Q: What does r2SCAN give for B2 ScRu in Pm-3m, no. 221?
A: The volume of the conventional unit cell (Z = 1) is 32.66 Å³ and the volume per atom is 16.33 Å³.

Q: What does MACE-MPA-0 (machine-learned potential) give for ZrHfO4 in P-4m2, no. 115?
A: The cell volume V (6 atoms) is 69.21 Å³ and the volume per atom is 11.54 Å³.

Q: What does PET-OMat-S (machine-learned potential) give for InGa3Al2N3AsP2 in P1, no. 1?
A: The cell volume V is 201.8 Å³ and the number of formula units Z is 1.

Task: estimate the PBE+U result for CsCoZn3F9 in P-6c2.
Answer: unit-cell volume (Z = 2) 546.6 Å³

Task: estimate the HSE06+D3 result for V2OCl4 in C2/m, no. 12.
Answer: volume of the conventional unit cell 273.3 Å³ and number of formula units Z 2

Task: estimate the PBE result for LiNbSO in P2221, no. 17.
Answer: cell volume V (8 atoms) 129.0 Å³ and volume per atom 16.12 Å³

Q: What does SevenNet-l3i5+D3(BJ) (machine-learned potential) give for Mg5B3O9F in Cm, no. 8?
A: The unit cell volume is 353.2 Å³ and the number of formula units Z is 2.

Q: What does HSE06 give for PdIn in P6/mmm, no. 191?
A: The unit cell volume is 122.1 Å³, the number of atoms in the cell is 6 and the volume per atom is 20.35 Å³.

Task: estimate the MACE-MPA-0 (machine-learned potential) result for BeHgZn3Te5 in Imm2.
Answer: cell volume 591.9 Å³ and number of formula units Z 2

Task: estimate the r²SCAN+D4 result for Pt5Bi2Sb4 in P-3m1, no. 164.
Answer: unit-cell volume 246.0 Å³, number of formula units Z 1 and volume per atom 22.36 Å³

Q: What does vdW-DF give for W in Fm-3m?
A: The conventional cell volume is 67.34 Å³ and the number of atoms in the cell is 4.

Task: estimate the HSE06 result for MgPb2SnS4 in P2/m, no. 10.
Answer: unit cell volume 191.4 Å³ and number of atoms in the cell 8